tetragonal Na₅Ho₄Si₄O₁₆F (I4̄) / r²SCAN (remark: signs depend on the cell's orientation) / piezo constant e14: -0.07 C/m2 / piezo constant e15: -0.01 C/m2 / piezo constant e31: -0.31 C/m2 / piezo constant e36: -0.11 C/m2
trigonal Zn₂GaO₃(NO₃) (P3̄) / r²SCAN+rVV10 / magnetic moment per atom: 0.00 μB per atom